crystal; space group; method; molar heat capacity at constant volume at 50 K [J/(mol K)]; molar heat capacity at constant volume at 100 K [J/(mol K)]; molar heat capacity at constant volume at 200 K [J/(mol K)]; molar heat capacity at constant volume at 298 K [J/(mol K)]; molar heat capacity at constant volume at 600 K [J/(mol K)]; molar heat capacity at constant volume at 1000 K [J/(mol K)]; observed
monoclinic calcium acetylide-III (CaC2); -; r²SCAN; 9.0; 30.0; 52.2; 59.4; 66.3; 70.5; CaC2 (I4/mmm): heat capacity = 64.2 J/(mol K)
GeSiS3; P21/c; r²SCAN+rVV10; 29.0; 59.5; 92.5; 107.0; 119.5; 123.0; -
Cs2Zn3S4; Ibam; r²SCAN+rVV10; 81.9; 144.0; 194.4; 209.7; 220.5; 223.2; -
Te2SeO7; No. 31; r²SCAN+rVV10; 40; 89; 152; 187; 228; 241; -
Ba4Fe2S4I5; I4/m; r²SCAN+rVV10; 188; 276; 336; 356; 369; 372; -
BaMnIrO6; P312; r²SCAN+U; 33.3; 71.1; 132.3; 168.3; 207.0; 217.8; -
Al2Cd3Si3O12 garnet; -; r²SCAN; 40; 116; 252; 338; 444; 476; -
InNaK2Cl6; No. 14; r²SCAN+rVV10; 96; 176; 225; 238; 246; 248; -
GdYV2O8; I-4m2; r²SCAN; 35; 102; 181; 222; 272; 288; -
nickel metavanadate (NiV2O6); No. 15; r²SCAN+U; 26.1; 72.9; 131.4; 162.9; 202.5; 216.0; -
FeMgP4O12; No. 15; r²SCAN+U; 38; 106; 216; 283; 380; 419; -
HoCrTeO6; P-31c; r²SCAN+U; 21.6; 59.4; 123.3; 162.9; 205.2; 216.9; -
manganese selenite (MnSeO3); No. 14; r²SCAN+U; 24.0; 51.0; 81.0; 97.0; 115.5; 121.0; -
Ca(OH)2; C2/c; r²SCAN; 9.0; 32.5; 64.5; 81.0; 99.0; 107.0; Ca(OH)2 (portlandite, P-3m1): heat capacity = 87.51 J/(mol K) (298 K)
SnCd2GeAs4; No. 82; r²SCAN+rVV10; 73.6; 133.6; 177.6; 188.8; 196.8; 198.4; -
AsP3; No. 6; r²SCAN+rVV10; 17.6; 46.8; 78.0; 88.8; 96.8; 98.8; -